First-principles data

[r²SCAN+rVV10 with HSE06 band edges] I-42d ZnSiAs2(100) on I41/amd TiO2(112): band offset VBM(ZnSiAs₂) − VBM(TiO₂) = 2.90 eV, band offset CBM(ZnSiAs₂) − CBM(TiO₂) = 1.00 eV
[r²SCAN+rVV10 with HSE06 band edges] La₂SiO₅(010)/RbDyS₂(101̄4) junction (remark: 4f levels left out): band offset VBM(La₂SiO₅) − VBM(RbDyS₂) = -1.97 eV, band offset CBM(La₂SiO₅) − CBM(RbDyS₂) = 1.13 eV
[r²SCAN+rVV10 with HSE06 band edges] SrY₂O₄(001)/Cu₂HgSiSe₄(110) junction: band offset VBM(SrY₂O₄) − VBM(Cu₂HgSiSe₄) = -1.60 eV, band offset CBM(SrY₂O₄) − CBM(Cu₂HgSiSe₄) = 2.66 eV
[r²SCAN+rVV10 with HSE06 band edges] HfS₃(001)/SnS(100) junction: band offset VBM(HfS₃) − VBM(SnS) = -1.60 eV, band offset CBM(HfS₃) − CBM(SnS) = -0.888 eV
[r²SCAN+rVV10 with HSE06 band edges] InS(100)/Cu₃VSe₄(110) junction: band offset VBM(InS) − VBM(Cu₃VSe₄) = -0.981 eV, band offset CBM(InS) − CBM(Cu₃VSe₄) = -0.790 eV
[r²SCAN+rVV10 with HSE06 band edges] Ba₂ZnO₃(001)/orthorhombic CsPbBr₃(010) junction: band offset VBM(Ba₂ZnO₃) − VBM(CsPbBr₃) = -1.97 eV, band offset CBM(Ba₂ZnO₃) − CBM(CsPbBr₃) = 0.830 eV
[r²SCAN+rVV10 with HSE06 band edges] Ca₂Ta₂O₇(110)/SrBi₂O₄(100) junction: band offset VBM(Ca₂Ta₂O₇) − VBM(SrBi₂O₄) = 0.75 eV, band offset CBM(Ca₂Ta₂O₇) − CBM(SrBi₂O₄) = 0.93 eV
[r²SCAN+rVV10 with HSE06 band edges] Fm-3m HfO2(110) on Pm-3m Ca3BiN(110): band offset VBM(HfO₂) − VBM(Ca₃BiN) = -5.11 eV, band offset CBM(HfO₂) − CBM(Ca₃BiN) = -0.39 eV